First-principles data

SnCd4Te5 (space group R3m, no. 160) by GGA-PBEsol → conventional cell volume (hexagonal axes) 1081 Å³, number of atoms in the cell 30, volume per atom 36.02 Å³
CO2 phase III by PBEsol+D3 → unit cell volume 150.3 Å³, number of formula units Z 4
AgMgCa2 (space group Fm-3m, no. 225) by r²SCAN → cell volume 444.8 Å³, number of formula units Z 4, volume per atom 27.80 Å³
Ir2La3 (space group R-3, no. 148) by GGA-PBEsol → unit cell volume (hexagonal axes) 1150 Å³, number of atoms in the cell 45
Zr2SrO5 (space group Cmcm, no. 63) by r²SCAN → volume of the unit cell (32 atoms) 498.6 Å³
Y2PSe (space group I41/amd) by r²SCAN → cell volume (16 atoms) 374.2 Å³
MoWS4 (space group P-6m2, no. 187) by GFN1-xTB (tight binding) (remark: doubtful: it relaxed to a cell whose proportions differ from the given one's by over 8%) → unit cell volume 103.8 Å³, number of formula units Z 1, volume per atom 17.30 Å³
α-ThSi2-type LaSi2 (space group I41/amd) by CHGNet 0.3.0 (machine-learned potential) → volume of the unit cell 259.6 Å³, number of formula units Z 4
Zr2TiSnN4Cl4 (space group Fmm2) by PET-MAD-S 1.6+D3(BJ) (machine-learned potential) → unit cell volume (Z = 4) 923.4 Å³
Al3GaTe4 (space group R-3m, no. 166) by HSE06+D3 → unit cell volume (hexagonal axes) 1406 Å³, number of formula units Z 6, volume per atom 29.30 Å³
paramontroseite VO2 (space group Pnma, no. 62) by PET-OMat-S (machine-learned potential) (remark: doubtful: it relaxed to a cell whose proportions differ from the given one's by over 8%) → volume of the unit cell (12 atoms) 136.1 Å³
SrCa2YPd (space group P4/mmm) by r²SCAN → unit-cell volume (Z = 1) 183.6 Å³